{"compound": "VNi3 on c-BN(110)", "method": "DFT (r2SCAN)", "γ_int [J/m2]": 3.86}
{"compound": "Ga2AsSb(001) contacted by Ti2Pd3", "method": "DFT (r2SCAN)", "γ_int [J/m2]": 0.35}
{"compound": "Ga2AsP(110) contacted by Dy", "method": "DFT (r2SCAN)", "γ_int [J/m2]": -2.95}
{"compound": "GaN(0001) contacted by HfN", "method": "DFT (r2SCAN)", "γ_int [J/m2]": 0.03}
{"compound": "InP(001) contacted by HfSi", "method": "DFT (r2SCAN)", "γ_int [J/m2]": 0.45}
{"compound": "Hf5Ge3 on CdTe(001)", "method": "DFT (r2SCAN)", "γ_int [J/m2]": 0.60}
{"compound": "InGaAs2(110) contacted by LaSi", "method": "DFT (r2SCAN)", "γ_int [J/m2]": -0.542}
{"compound": "β-Ga2O3(001) contacted by Ba", "method": "DFT (r2SCAN)", "γ_int [J/m2]": -3.16}
{"compound": "SiGe(110) contacted by HfSn", "method": "DFT (r2SCAN)", "γ_int [J/m2]": 0.12}
{"compound": "InGaAs2(110) contacted by Tm", "method": "DFT (r2SCAN)", "γ_int [J/m2]": -3.46}
{"compound": "Si(110) contacted by Ti3Pt", "method": "DFT (r2SCAN)", "γ_int [J/m2]": -0.05}
{"compound": "CdSe(000-1) contacted by Sn", "method": "DFT (r2SCAN)", "γ_int [J/m2]": 0.28}
{"compound": "V3Ir on GaN(10-10)", "method": "DFT (r2SCAN)", "γ_int [J/m2]": 2.13}
{"compound": "V2Ga5 on InAlAs2(001)", "method": "DFT (r2SCAN)", "γ_int [J/m2]": 0.91}
{"compound": "Ge(001) contacted by TaB2", "method": "DFT (r2SCAN)", "γ_int [J/m2]": 1.36}
{"compound": "H-terminated diamond(111) contacted by ScAu", "method": "DFT (r2SCAN)", "γ_int [J/m2]": 0.15}
{"compound": "WN on β-Ga2O3(100)", "method": "DFT (r2SCAN)", "γ_int [J/m2]": -1.65}
{"compound": "ZnSe(001) contacted by Ho", "method": "DFT (r2SCAN)", "γ_int [J/m2]": -2.89}
{"compound": "HfH2 on Si(111)", "method": "DFT (r2SCAN)", "γ_int [J/m2]": 0.88}
{"compound": "Si(111) contacted by Zr2Si, with interfacial Ca", "method": "DFT (r2SCAN)", "γ_int [J/m2]": 0.50}
{"compound": "Ge(111) contacted by ScSi", "method": "DFT (r2SCAN)", "γ_int [J/m2]": 0.187}
{"compound": "InAlAs2(001) contacted by HfNi2Ga", "method": "DFT (r2SCAN)", "γ_int [J/m2]": 0.71}
{"compound": "V2C on AlN(0001)", "method": "DFT (r2SCAN)", "γ_int [J/m2]": 2.85}
{"compound": "CdTe(110) contacted by LaPb3", "method": "DFT (r2SCAN)", "γ_int [J/m2]": -0.88}
{"compound": "BAs(001) contacted by TiAl", "method": "DFT (r2SCAN)", "γ_int [J/m2]": 0.94}
{"compound": "InGaAs2(001) contacted by Sc3Si5", "method": "DFT (r2SCAN)", "γ_int [J/m2]": 0.05}
{"compound": "CdSe(10-10) contacted by ErAs", "method": "DFT (r2SCAN)", "γ_int [J/m2]": -0.581}
{"compound": "CdS(0001) contacted by Ta", "method": "DFT (r2SCAN)", "γ_int [J/m2]": -0.320}
{"compound": "BP(110) contacted by Li", "method": "DFT (r2SCAN)", "γ_int [J/m2]": -0.638}
{"compound": "AlGaN2(0001) contacted by PtSn4", "method": "DFT (r2SCAN)", "γ_int [J/m2]": 1.27}
{"compound": "LaH2 on AlN(0001)", "method": "DFT (r2SCAN)", "γ_int [J/m2]": 1.25}
{"compound": "Ge(110) contacted by Ti3Ir", "method": "DFT (r2SCAN)", "γ_int [J/m2]": 0.19}